compound, symmetry, method, remark, result
MnRh5Au2, "I4/mmm, no. 139", DFT (PBEsol), not the ground state, unit cell volume (Z = 2) 226.6 Å³
Rb2TlPO4, "Imm2, no. 44", MACE-MPA-0 (machine-learned potential), -, unit-cell volume 320.2 Å³; number of atoms in the cell 16
InGa2N2Sb, "Imm2, no. 44", hybrid DFT (HSE06), -, unit cell volume (Z = 2) 231.1 Å³; volume per atom 19.26 Å³
YScGaN3, "Imm2, no. 44", optB88-vdW, -, cell volume 146.4 Å³; number of formula units Z 2; volume per atom 12.20 Å³
ordered AlP0.5As0.5, "P3m1, no. 156", PBE+D4, -, unit cell volume 257.5 Å³; number of atoms in the cell 12
PtPdZnGa, "P4mm, no. 99", DFT-LDA, -, volume of the conventional unit cell 54.95 Å³; number of formula units Z 1
Cu3AlAs2, "P-4m2, no. 115", r2SCAN+rVV10, -, unit cell volume 88.38 Å³; number of atoms in the cell 6
Hf4Bi7Sb, "I-42m, no. 121", PET-MAD-S 1.6 (machine-learned potential), -, conventional cell volume (24 atoms) 638.5 Å³
In5P2Bi3, "I-4m2, no. 119", DFT (PBEsol), -, unit cell volume (20 atoms) 648.6 Å³
InGa2AlSb4, "Amm2, no. 38", DFT-LDA, -, conventional cell volume 475.7 Å³; number of formula units Z 2
hexagonal U2N3, -, rVV10, -, unit cell volume 70.40 Å³; number of atoms in the cell 5
VCrO2, "R-3m, no. 166", DFT (r2SCAN), not the ground state; doubtful: it relaxed to a cell whose proportions differ from the given one's by over 8%, cell volume V (hexagonal axes) 143.1 Å³; number of atoms in the cell 12
Sc2YGaN4, "R3m, no. 160", PET-OMat-S (machine-learned potential), -, unit-cell volume (hexagonal axes) 284.8 Å³; number of atoms in the cell 24; volume per atom 11.87 Å³
NaSc(SeO3)2, "Pnma, no. 62", RPBE, -, unit cell volume 639.2 Å³; number of atoms in the cell 40
BaAgIBr2, "C2/m, no. 12", r2SCAN+D4, -, unit cell volume (20 atoms) 724.9 Å³
HfSn3Se8, P-3m1, SevenNet-l3i5+D3(BJ) (machine-learned potential), -, conventional cell volume (Z = 1) 309.8 Å³; volume per atom 25.82 Å³
Li16Ba3Te11, "R-3m, no. 166", r2SCAN+rVV10, -, unit cell volume (hexagonal axes) 2440 Å³; number of formula units Z 3
Ba3Bi5, Fdd2, r2SCAN+rVV10, -, unit cell volume (64 atoms) 2476 Å³
MgZn4SeTe4, R3m, PET-OMat-S (machine-learned potential), -, volume of the conventional unit cell (hexagonal axes) 878.9 Å³; number of formula units Z 3
AgCdGaTe3, "C222, no. 21", r2SCAN+rVV10, -, unit-cell volume (24 atoms) 758.4 Å³
ordered Cd0.75Hg0.25O, "Pm-3m, no. 221", MACE-MPA-0 (machine-learned potential), -, conventional cell volume (8 atoms) 112.1 Å³
PdBi, "P4/nmm, no. 129", optB86b-vdW, -, volume of the conventional unit cell 95.40 Å³; number of formula units Z 2; volume per atom 23.85 Å³
yellow-phase CsSnI3, Pnma, r2SCAN+D4, -, unit cell volume 889.0 Å³; number of atoms in the cell 20
La2Co3ZnGe4, "P-4m2, no. 115", DFT (r2SCAN), -, volume of the conventional unit cell 177.0 Å³; number of atoms in the cell 10; volume per atom 17.70 Å³
Pb2CGe, "R3m, no. 160", PET-OMat-S (machine-learned potential), -, volume of the unit cell (hexagonal axes) 623.2 Å³; number of atoms in the cell 24
In2GaP3, "Imm2, no. 44", DFT (PBE), -, unit cell volume 293.5 Å³; number of atoms in the cell 12; volume per atom 24.46 Å³
InF, "P4/nmm, no. 129", r2SCAN+U, -, volume of the conventional unit cell (4 atoms) 79.68 Å³
BiCuSeO, P4/nmm, DFT-LDA, -, unit cell volume 131.9 Å³; number of formula units Z 2
C26H32Cl2N4NiO2, "P-1, no. 2", r2SCAN+rVV10, -, conventional cell volume (Z = 1) 590.3 Å³
MnPd2F6, "R3, no. 146", r2SCAN+U, -, "volume of the conventional unit cell (hexagonal axes, 27 atoms) 400.9 Å³; volume per atom 14.85 Å³"
CaCdNb4O12, "C2/m, no. 12", hybrid DFT (HSE06), -, cell volume V 469.0 Å³; number of formula units Z 2
LiHg2AlO4, "Pc, no. 7", DFT (r2SCAN), -, unit cell volume (Z = 4) 443.2 Å³